Computed values

| formula | symmetry | method | result |
|---|---|---|---|
| Al6Ru5Mg | Immm, no. 71 | r2SCAN meta-GGA | plasma frequency 3.75 eV; rms Fermi velocity 5.89 ×10⁵ m/s; resistivity times mean free path 21.7 ×10⁻¹⁶ Ω m²; lowest plasma frequency 3.02 eV; highest plasma frequency 4.58 eV; resistivity times mean free path along best axis 16.7 ×10⁻¹⁶ Ω m² |
| Sn2ZnF6 | P2_1/c, no. 14 | r2SCAN meta-GGA | field gradient Vzz (Zn) 1.43 ×10²¹ V/m²; field gradient's asymmetry (Zn) 0.40; quadrupole coupling size (Zn) 4.23 MHz; highest NQR line (Zn) 1.23 MHz; field gradient Vzz (Sn) -23.1 ×10²¹ V/m²; field gradient's asymmetry (Sn) 0.13 |
| Pd2SeBr2 | I4_1/amd, no. 141 | r2SCAN+SOC | valence spin splitting 0.00 meV; valence spin splitting coefficient α 0.00 eV Å; conduction spin splitting 0.00 meV; conduction spin splitting coefficient α 0.00 eV Å |
| Mg5MnSe6 | C2/m | r2SCAN meta-GGA | energy of formation -1.36 eV/atom |